When BaSrHf2O6 [Fm-3m] is calculated with PBE, the unit cell volume is 580.4 Å³ and the number of formula units Z is 4.
We ran LDA on cubic perovskite lead metastannate [Pm-3m, #221] and found that its volume of the conventional unit cell (5 atoms) is 65.67 Å³.
We ran r2SCAN on CuBS2 [I-42d] and found that its unit cell volume is 224.8 Å³ and its number of formula units Z is 4.
We ran HSE06+D3 on molybdenum diselenide [P6<sub>3</sub>/mmc, #194] and found that its conventional cell volume is 113.0 Å³ and its number of formula units Z is 2.
We ran HSE03 on ordered Al<sub>0.5</sub>Ga<sub>0.5</sub>P<sub>0.25</sub>As<sub>0.25</sub>Sb<sub>0.5</sub> [Amm2, #38] and found that its volume of the unit cell (16 atoms) is 405.1 Å³.
When Sr2MgPBi [P4/mmm] is calculated with r2SCAN, the volume of the conventional unit cell is 164.0 Å³ and the number of formula units Z is 1.
We ran vdW-DF-C09 on copper(I) phosphide [P6<sub>3</sub>22, #182] and found that its unit cell volume is 109.4 Å³, its number of atoms in the cell is 8 and its volume per atom is 13.68 Å³.
We ran r2SCAN on Ti2Ni2AlBi [I-42d] and found that its unit cell volume is 404.8 Å³ and its number of atoms in the cell is 24.
We ran r2SCAN on Sr<sub>2</sub>SnB<sub>6</sub>S<sub>12</sub> [Cc, #9] and found that its cell volume V is 1901 Å³, its number of atoms in the cell is 84 and its volume per atom is 22.63 Å³.
When ZnAt<sub>2</sub> [I-42d, #122] is calculated with LDA (remark: doubtful: it relaxed to a cell whose proportions differ from the given one's by over 8%), the unit cell volume is 449.3 Å³ and the number of atoms in the cell is 12.
When LiSe<sub>8</sub> [C2/m, #12] is calculated with rVV10, the volume of the conventional unit cell (18 atoms) is 475.0 Å³.
We ran PBEsol on Pb<sub>3</sub>ZnGe<sub>5</sub>O<sub>14</sub> [C2, #5] and found that its cell volume is 617.3 Å³, its number of formula units Z is 2 and its volume per atom is 13.42 Å³.
We ran r2SCAN+rVV10 on La<sub>2</sub>Al<sub>2</sub>I [P-6m2, #187] and found that its volume of the conventional unit cell is 146.9 Å³, its number of formula units Z is 1 and its volume per atom is 29.39 Å³.
When CuZnHgBTe<sub>4</sub> [I-4, #82] is calculated with r2SCAN, the volume of the unit cell (16 atoms) is 420.3 Å³ and the volume per atom is 26.27 Å³.
When MgCd<sub>3</sub>SeTe<sub>3</sub> [Pm, #6] is calculated with r2SCAN, the cell volume is 265.0 Å³, the number of formula units Z is 1 and the volume per atom is 33.12 Å³.
We ran BEEF-vdW on Ga<sub>2</sub>AlAs<sub>2</sub>Sb [Imm2, #44] and found that its unit cell volume (Z = 2) is 313.4 Å³.
When ordered Sn<sub>2</sub>CdTe<sub>2.5</sub>S<sub>0.5</sub> [Cmmm, #65] is calculated with r2SCAN+SOC, the unit cell volume is 724.6 Å³ and the number of atoms in the cell is 24.
We ran HSE06 on Ge2B2As4O13 [Pba2] and found that its unit cell volume (42 atoms) is 741.7 Å³ and its volume per atom is 17.66 Å³.
We ran PBEsol on Ag<sub>2</sub>HgSnS<sub>2</sub>Se<sub>2</sub> [P1, #1] and found that its conventional cell volume is 204.5 Å³ and its number of atoms in the cell is 8.
We ran HSE06 on Cd<sub>4</sub>SnSiO<sub>8</sub> [P2/m, #10] and found that its cell volume V is 164.9 Å³ and its number of formula units Z is 1.
We ran r2SCAN on Co<sub>2</sub>Ag<sub>2</sub>Cu<sub>3</sub> [I4mm, #107] and found that its unit cell volume (14 atoms) is 184.2 Å³.
We ran PBE on Os2Al3 [I4/mmm] and found that its cell volume V is 139.5 Å³ and its number of atoms in the cell is 10.
When PdPb<sub>2</sub> [I4/mcm, #140] is calculated with HSE06, the unit cell volume is 281.6 Å³ and the number of formula units Z is 4.
We ran EAM (force field) on Pt3Ag [I4/mmm] and found that its unit cell volume is 120.4 Å³ and its number of formula units Z is 2.
We ran HSE06 on CsNaS [R-3m] and found that its cell volume (hexagonal axes, Z = 6) is 637.5 Å³.
We ran PBEsol on ordered CdSe<sub>0.25</sub>Te<sub>0.75</sub> [R-3m, #166] and found that its unit cell volume (hexagonal axes) is 618.6 Å³ and its number of atoms in the cell is 24.
When Ba2PtCl2 [P-3m1] is calculated with PBE, the unit cell volume is 168.6 Å³ and the number of atoms in the cell is 5.
When RuWO<sub>4</sub> [Cmm2, #35] is calculated with r2SCAN+rVV10, the unit cell volume (24 atoms) is 259.9 Å³.
When Rb2FeI4 [P21/m] is calculated with r2SCAN+rVV10, the cell volume V is 592.6 Å³ and the number of atoms in the cell is 14.
When NbCo<sub>3</sub> [Fmmm, #69] is calculated with r2SCAN, the unit cell volume (16 atoms) is 194.7 Å³ and the volume per atom is 12.17 Å³.
When bismuth selenobromide [Pnma, #62] is calculated with r2SCAN+rVV10, the volume of the unit cell is 357.4 Å³ and the number of atoms in the cell is 12.
We ran PBE on CrVO<sub>3</sub> [R3, #146] and found that its conventional cell volume (hexagonal axes) is 295.1 Å³ and its number of formula units Z is 6.